Calculated properties

We ran PBEsol on SrZn2P2 (space group I4/mmm) and found that its lowest zone-center optical phonon frequency (negative if imaginary) is 71.79 cm-1.
We ran BLYP on TaPd (space group P4/nmm) (+1.6% uniaxial strain along [100]) and found that its lowest zone-center optical phonon frequency (negative if imaginary) is 107.4 cm-1.
When NbCoGa2 (space group P4/mmm) ([100] axis strained uniaxially by -1%) is calculated with MACE-MPA-0 (machine-learned potential), the lowest zone-center optical phonon frequency (negative if imaginary) is 122.3 cm-1.
When B2CSe (space group I-42d) is calculated with r2SCAN, the lowest zone-center optical phonon frequency (negative if imaginary) is 248.5 cm-1, the direction-averaged lattice contribution to the thermal conductivity at room temperature is 66.14 W/mK, the κ_ph(300 K) perpendicular to the c axis is 62.36 W/mK, the c-axis lattice thermal conductivity at room temperature is 73.69 W/mK and the average κ_L at room temperature (isotopically pure) is 76.24 W/mK.
We ran PBEsol on Sr4SnS5 (space group I4/mmm) and found that its lowest zone-center optical phonon frequency (negative if imaginary) is -93.26 cm-1.
We ran PBEsol on Cd2MgSe3 (space group Imm2) and found that its lowest zone-center optical phonon frequency (negative if imaginary) is 41.80 cm-1, its direction-averaged lattice contribution to the thermal conductivity at room temperature is 5.294 W/mK and its average κ_L at room temperature (isotopically pure) is 5.394 W/mK.
We ran AM05 on Na2TlNbO4 (space group I-42m) and found that its lowest zone-center optical phonon frequency (negative if imaginary) is -31.12 cm-1, its mean clamped-ion dielectric constant is 3.783, its mean long-wavelength refractive index is 1.945 and its extraordinary minus ordinary refractive index is -0.053.
We ran PBEsol on Cd2SnSiN4 (space group I-4) (on the lattice of Zn2SnSiN4) and found that its lowest zone-center optical phonon frequency (negative if imaginary) is 84.93 cm-1, its mean clamped-ion dielectric constant is 6.351 and its mean long-wavelength refractive index is 2.520.
We ran r2SCAN on InGa2AlN2As2 (space group Pm) and found that its lowest zone-center optical phonon frequency (negative if imaginary) is 56.18 cm-1.
When fluorite-type platinum dialuminide (space group Fm-3m) is calculated with LDA, the lowest zone-center optical phonon frequency (negative if imaginary) is 243.2 cm-1.
When MgO (space group R3m) (on the lattice of ZnO) is calculated with PBEsol, the lowest zone-center optical phonon frequency (negative if imaginary) is 95.42 cm-1.
We ran PBEsol on KSeO2F (space group P21/m) (+1.6% uniaxial strain along [100]) and found that its lowest zone-center optical phonon frequency (negative if imaginary) is 46.04 cm-1.